First-principles data

| Crystal | Symmetry | Method | E(VB) − E(VB−1) [eV] |
|---|---|---|---|
| monoclinic Ba2Sc2O5 | C2/c, #15 | r2SCAN meta-GGA | 0.03 |
| tetragonal NaAgPdCl6 | P4_2nm, #102 | r2SCAN meta-GGA | 0.00 |